EAM (force field) predicts that tetragonal Pd2Pt5Mg in I4/mmm has a conventional cell volume of 243.2 Å³, a number of formula units Z of 2 and a volume per atom of 15.20 Å³.